r2SCAN+U predicts that Ca2BiMnO6 (Cmc21) (at 300 K) has a median speed of heat-carrying phonons along the lowest-κ direction of 1.7 km s⁻¹ and a κ-weighted median phonon lifetime for transport along the least conductive direction of 5.5 ps.
r2SCAN gives YSc3S6 (P21/m) (at 300 K) a median speed of heat-carrying phonons along the lowest-κ direction of 1.7 km s⁻¹ and a κ-weighted median phonon lifetime for transport along the least conductive direction of 5.4 ps.